| compound | space group | method | electron effective mass [electron masses] |
|---|---|---|---|
| ordered Sc0.5In0.5N | P-4m2 | WC | 0.27 |
| AlBiCo2Ta2 | I-42d | DFT (PBEsol) | 0.95 |
| Ba2Y2O5 | C2/m | r²SCAN+D3(BJ)-ATM | 0.71 |
| LaAuS2 | Pnnm | DFT (PBEsol) | 0.33 |